Computed values

- Pb4BiSbBr2 (space group Cmmm): GGA-PBEsol cell volume per atom 32 A^3/atom
- orthorhombic BrSTi (space group No. 59): r2SCAN+rVV10 cell volume per atom 22 A^3/atom